DFT results

formula & space group & system & theory & remark & result & lab value \\
\hline
hexagonal Al4 Ca3 Cd2 & No. 189 & - & DFT-PBEsol & doubtful & near-Fermi-level density of states (DOS, window half-width ≈ 0.2 eV) 0.436 states/eV per atom & - \\
tetragonal Co1 Pd3 & No. 123 & under biaxial strain of +2% in the (001) plane & DFT (LDA) & - & near-Fermi-level density of states (DOS, window half-width ≈ 0.2 eV) 1.125 states/eV per atom; average Fermi velocity 3.213 10⁵ m/s; degree of spin polarisation around E_F -47.08 %; maximum site-projected spin moment 1.951 μ_B; mean in-plane normal stress in the tension-positive convention 4.111 GPa & unstrained Co1 Pd3 (phase not stated): ordered moment 2 μB (for Co, neutron diffraction) \\